According to GGA-PBE, cubic K₃Sb has a conventional cell volume (16 atoms) of 626.2 Å³ and a volume per atom of 39.14 Å³. At the GGA-PBEsol level, MgHg₂ZnSe₄ [I4̄2m] shows a unit-cell volume of 424.0 Å³ and a number of formula units Z of 2. According to r²SCAN, Sc₄MnAl₃ [P4/mmm] has a cell volume (Z = 1) of 154.1 Å³. At the r²SCAN level, K₂Hg₅Se₆ [P4̄m2] shows a volume of the conventional unit cell of 423.4 Å³, a number of atoms in the cell of 13 and a volume per atom of 32.57 Å³. At the HSE level, YOs₂P₂ [I4/mmm] shows a cell volume V (10 atoms) of 156.1 Å³. At the r²SCAN+rVV10 level, Ag₂HgGeSe₂S₂ [C2] shows a cell volume (16 atoms) of 384.2 Å³. At the EAM (force field) level, Au3Ag2Cu7 [P-4m2] shows a cell volume V of 170.4 Å³ and a number of atoms in the cell of 12. At the GGA-PBEsol level, HfV₂Te₄ [C2/m] (remark: not the ground state) shows a unit cell volume (14 atoms) of 338.5 Å³. According to SevenNet-l3i5 (machine-learned potential), SnSi₇C₈ [P3m1] has a unit cell volume of 179.0 Å³ and a number of formula units Z of 1. At the r²SCAN level, Fr₂KYbF₆ [Fm3̄m] shows a volume of the unit cell (Z = 4) of 844.4 Å³. At the r²SCAN level, AgGa₂S₃Cl [Cm] shows a unit cell volume of 327.6 Å³, a number of atoms in the cell of 14 and a volume per atom of 23.40 Å³. According to vdW-DF-cx, Cs₂AgYCl₆ [Fm3̄m] has a volume of the unit cell of 1195 Å³ and a number of atoms in the cell of 40. At the CHGNet 0.3.0 (machine-learned potential) level, Ag₂Co₂AlGaO₆ [Pmm2] (remark: not the ground state; doubtful: it relaxed to a cell whose proportions differ from the given one's by over 8%) shows a unit cell volume of 145.5 Å³ and a number of formula units Z of 1. According to r²SCAN, Ga₄AlP₃Sb₂ [R3m] has a cell volume (hexagonal axes) of 707.3 Å³, a number of atoms in the cell of 30 and a volume per atom of 23.58 Å³. According to PET-OMat-S (machine-learned potential), Mo₃W₅ [Cmmm] has a cell volume V (16 atoms) of 256.4 Å³. At the r²SCANh level, γ-CuI shows a cell volume of 220.3 Å³ and a number of atoms in the cell of 8. At the GGA-PBEsol level, BaSr₂S₃ [C2/c] shows a unit cell volume (24 atoms) of 681.2 Å³. According to MACE-MPA-0+D3(BJ) (machine-learned potential), Hf₂N₂O [Cm] has a conventional cell volume (Z = 6) of 350.4 Å³. At the GAM level, Al3NiPt [P3m1] shows a unit-cell volume of 75.24 Å³ and a number of atoms in the cell of 5. At the r²SCAN+D4 level, AuSe [C2/m] shows a volume of the unit cell (8 atoms) of 191.8 Å³. At the HSE level, Rb₂TiO₃ [Cmce] shows a unit cell volume of 972.5 Å³, a number of atoms in the cell of 48 and a volume per atom of 20.26 Å³. At the DFT-LDA level, Bi₂Te₃ [C2/m] shows a unit cell volume of 331.6 Å³, a number of formula units Z of 2 and a volume per atom of 33.16 Å³. At the GGA-PBEsol level, MgIr₂Zn [Fm3̄m] shows a unit cell volume of 222.9 Å³ and a number of formula units Z of 4. At the r²SCAN level, CsSc(SeO3)2 [Pnma] shows a cell volume of 696.4 Å³, a number of formula units Z of 4 and a volume per atom of 17.41 Å³. According to DFT-LDA, Zn₅Se₄Te [I4̄m2] has a unit-cell volume (20 atoms) of 450.7 Å³. According to MACE-MPA-0 (machine-learned potential), SnGeO₄ [P4̄2₁m] has a unit cell volume (12 atoms) of 133.3 Å³. At the r²SCAN level, Pt₃Rh [Pm3̄m] shows a cell volume V of 59.58 Å³, a number of formula units Z of 1 and a volume per atom of 14.89 Å³. According to GGA-PBE, wurtzite AlAs [P63mc] has a cell volume (4 atoms) of 94.19 Å³ and a volume per atom of 23.55 Å³. At the MACE-MPA-0 (machine-learned potential) level, HfMnCu3Zn [R3m] (remark: not the ground state) shows a unit cell volume (hexagonal axes, 18 atoms) of 253.1 Å³. At the r²SCAN level, Ga4AlP5 [I-4m2] shows a volume of the unit cell (20 atoms) of 405.6 Å³. At the GGA-PBEsol level, AuAgTe4 [P2/c] shows a unit cell volume of 321.2 Å³, a number of atoms in the cell of 12 and a volume per atom of 26.77 Å³. According to r²SCAN+D3(BJ), simple cubic As has a unit cell volume of 19.40 Å³ and a number of atoms in the cell of 1.